Within r²SCAN, the (110) Ni4SnZr surface (space group F-43m) (terminated by a half layer of Ni, with ZrNi2Sn beneath) is found to have a shift of the outer Ni atoms toward the vacuum, relative to the slab midplane of -0.28 Å.
the (001) C2N3Zr8 surface (space group C2/m) (terminated by a half layer of N, with Zr beneath) was studied in r²SCAN, where its shift of the outer N atoms toward the vacuum, relative to the slab midplane equals -0.57 Å.
The (110) surface of Ge5AsTe4 (space group I4/mmm) (ending in Ge5AsTe4 over Ge5AsTe4) was studied in r²SCAN+rVV10, where its shift of the outer Te atoms toward the vacuum, relative to the slab midplane equals 0.06 Å and its shift of the outer As atoms toward the vacuum, relative to the slab midplane equals -0.29 Å.
Within r²SCAN, the (10-10) B6BrCs3H12Se4 surface (space group P6_3mc) (terminated by a half layer of H2Br2, with 2 H beneath) is found to have a shift of the outer H atoms toward the vacuum, relative to the slab midplane of 0.00 Å and a shift of the outer Br atoms toward the vacuum, relative to the slab midplane of -0.33 Å.
the (10-110) InSb2Te4 surface (space group R-3m) (Te-terminated, with Sb beneath) was studied in r²SCAN+rVV10, where its shift of the outer Te atoms toward the vacuum, relative to the slab midplane equals -0.03 Å.
the (11-20) FeLa3S7Si surface (space group P6_3) (La-terminated, with La and S beneath) was studied in r²SCAN, where its shift of the outer La atoms toward the vacuum, relative to the slab midplane equals -0.24 Å.
the (0001) NTi3 surface (space group R-3c) (terminated by a half layer of N, with 3 Ti beneath) was studied in r²SCAN, where its shift of the outer N atoms toward the vacuum, relative to the slab midplane equals -0.28 Å.
The (010) surface of LiZnPO4·H2O (space group Pna21) (ending in LiO2H over Zn) was studied in r²SCAN, where its shift of the outer H atoms toward the vacuum, relative to the slab midplane equals -0.30 Å and its shift of the outer Li atoms toward the vacuum, relative to the slab midplane equals -0.06 Å.
Within r²SCAN, the (010) surface of Ca2AlTaO6 (space group P21/c) (ending in 2 O over Ca) is found to have a shift of the outer O atoms toward the vacuum, relative to the slab midplane of -0.20 Å.
Within r²SCAN, the (001) BiO2Zr2 surface (space group I4/mmm) (terminated by a half layer of Bi, with Zr beneath) is found to have a shift of the outer Bi atoms toward the vacuum, relative to the slab midplane of 0.16 Å.
the (10-10) NdSnZn surface (space group P6_3/mmc) (terminated by a half layer of Nd, with ZnSn beneath) was studied in r²SCAN, where its shift of the outer Nd atoms toward the vacuum, relative to the slab midplane equals -0.30 Å.
The (001) surface of Li5TaO5 (space group C2/m) (ending in half a plane of Li over Li and O) was studied in r²SCAN, where its shift of the outer Li atoms toward the vacuum, relative to the slab midplane equals -0.22 Å.
the (100) RhSbTh surface (space group F-43m) (terminated by a half layer of Rh, with ThSb beneath) was studied in r²SCAN+rVV10, where its shift of the outer Rh atoms toward the vacuum, relative to the slab midplane equals -0.61 Å.
Within r²SCAN, the (510) Co3Ni7 surface (space group C2/m) (Co3Ni7-terminated, with Co3Ni7 beneath) is found to have a shift of the outer Co atoms toward the vacuum, relative to the slab midplane of -0.04 Å and a shift of the outer Ni atoms toward the vacuum, relative to the slab midplane of -0.04 Å.
the (111) C16H20CoN14S2 surface (space group P-1) (terminated by S (out of HNS), with CH, HN (out of HNS) and CH2 beneath) was studied in r²SCAN+rVV10, where its shift of the outer S atoms toward the vacuum, relative to the slab midplane equals -0.54 Å.
Within r²SCAN, the (11-20) C2PdRb2 surface (space group P-3m1) (C2PdRb2-terminated, with C2PdRb2 beneath) is found to have a shift of the outer Rb atoms toward the vacuum, relative to the slab midplane of 0.03 Å, a shift of the outer Pd atoms toward the vacuum, relative to the slab midplane of -0.23 Å and a shift of the outer C atoms toward the vacuum, relative to the slab midplane of -0.24 Å.
the (100) Hf2N2O surface (space group I4/mmm) (Hf2N2O-terminated, with Hf2N2O beneath) was studied in r²SCAN, where its shift of the outer Hf atoms toward the vacuum, relative to the slab midplane equals -0.10 Å, its shift of the outer N atoms toward the vacuum, relative to the slab midplane equals 0.00 Å and its shift of the outer O atoms toward the vacuum, relative to the slab midplane equals -0.06 Å.
The (100) surface of CaMgAg (space group Pnma) (ending in Ca over Mg) was studied in r²SCAN, where its shift of the outer Ca atoms toward the vacuum, relative to the slab midplane equals -0.13 Å.
Within r²SCAN+rVV10, the (010) AlBa2BiS5 surface (space group Pnma) (Ba-terminated, with S beneath) is found to have a shift of the outer Ba atoms toward the vacuum, relative to the slab midplane of -0.36 Å.
Within r²SCAN, the (100) Co2FeGe2 surface (space group Pmma) (terminated by a half layer of CoGe2, with FeCo beneath) is found to have a shift of the outer Co atoms toward the vacuum, relative to the slab midplane of -0.26 Å.
Within r²SCAN, the (112) facet of tin(IV) fluoride (SnF4) (space group I4_1/amd) (F-terminated, with F and Sn beneath) is found to have a shift of the outer F atoms toward the vacuum, relative to the slab midplane of -0.04 Å.
Within r²SCAN+rVV10, the (100) Cl7Ga2In surface (space group Pna2_1) (Cl-terminated, with Cl, Cl and InGa beneath) is found to have a shift of the outer Cl atoms toward the vacuum, relative to the slab midplane of -0.03 Å.
The (010) surface of CuAlSeS (space group Cc) (ending in Cu over AlSeS) was studied in r²SCAN, where its shift of the outer Cu atoms toward the vacuum, relative to the slab midplane equals -0.64 Å.
Within r²SCAN+rVV10, the (31-1) O8Pb2Ti3 surface (space group C2/m) (O-terminated, with O and Ti beneath) is found to have a shift of the outer O atoms toward the vacuum, relative to the slab midplane of -0.36 Å.
Within r²SCAN, the (101) Ce5Tl3 surface (space group I4/mcm) (Ce-terminated, with Tl beneath) is found to have a shift of the outer Ce atoms toward the vacuum, relative to the slab midplane of -0.34 Å.
the (10-10) EuIn2P2 surface (space group P6_3/mmc) (terminated by In (out of InP), with P (out of InP) and Eu beneath) was studied in r²SCAN+rVV10, where its shift of the outer In atoms toward the vacuum, relative to the slab midplane equals -0.55 Å.
Within r²SCAN+rVV10, the (102) Bi2LaLi surface (space group P4/nmm) (LiLaBi-terminated, with Bi beneath) is found to have a shift of the outer La atoms toward the vacuum, relative to the slab midplane of -0.34 Å, a shift of the outer Li atoms toward the vacuum, relative to the slab midplane of 0.11 Å and a shift of the outer Bi atoms toward the vacuum, relative to the slab midplane of 0.09 Å.
The (100) surface of Mo2N (space group Pbcn) (ending in half a plane of N over 2 Mo) was studied in r²SCAN, where its shift of the outer N atoms toward the vacuum, relative to the slab midplane equals -0.28 Å.
the (001) N6Sr3W2 surface (space group I4/mmm) (N-terminated, with Sr beneath) was studied in r²SCAN, where its shift of the outer N atoms toward the vacuum, relative to the slab midplane equals -0.01 Å.
the (100) GaPPd5 surface (space group P4/mmm) (terminated by a half layer of Pd2Ga, with Pd3P beneath) was studied in r²SCAN, where its shift of the outer Pd atoms toward the vacuum, relative to the slab midplane equals -0.13 Å and its shift of the outer Ga atoms toward the vacuum, relative to the slab midplane equals -0.26 Å.
The (110) surface of Ca2Ir2Ge (space group C2/c) (ending in Ca over Ir) was studied in r²SCAN, where its shift of the outer Ca atoms toward the vacuum, relative to the slab midplane equals -0.19 Å.
Within r²SCAN, the (100) melilite-type strontium zinc silicate surface (O-terminated, with Sr beneath) is found to have a shift of the outer O atoms toward the vacuum, relative to the slab midplane of -0.16 Å.